DFT (r2SCAN) run on Ag₂OF₂ (space group C2/m) finished: bulk modulus = 29 GPa
r2SCAN+rVV10 run on strontium gallium telluride (SrGa₂Te₄) (space group Cccm) finished: bulk modulus = 28 GPa